| formula | space group | theory | result |
|---|---|---|---|
| Rb2OsBr6 | Fm-3m | CHGNet 0.3.0 (machine-learned potential) | unit cell volume (36 atoms) 1239 Å³ |
| InNb₃O₉ | P2₁, no. 4 | r2SCAN | conventional cell volume 315.6 Å³; number of formula units Z 2 |